## Ba2Ir2Ga2B in C2/m, 193Ir Mössbauer spectrum
DFT (r2SCAN) results
Ir IS vs. Ir metal: 0.94 mm/s

## LaIrBN in P4/nmm, 193Ir Mössbauer spectrum
DFT (r2SCAN) results
Ir IS vs. Ir metal: 0.70 mm/s

## NiRh6Ir in P4/mmm, 193Ir Mössbauer spectrum
DFT (r2SCAN) results
Ir IS vs. Ir metal: 0.73 mm/s

## LaNiIrSn2 in P4/nmm, 193Ir Mössbauer spectrum
DFT (r2SCAN) results
Ir IS vs. Ir metal: -0.73 mm/s